{"compound": "W5NiIr4", "space_group": "P4/mmm", "method": "r²SCAN", "states at Fermi level with spin-orbit coupling [per eV per atom]": 0.55, "cohesive energy with spin-orbit coupling [eV/atom]": 7.00}
{"compound": "La2ZrIrAs2O2", "space_group": "P-4m2", "method": "r²SCAN", "states at Fermi level with spin-orbit coupling [per eV per atom]": 0.19}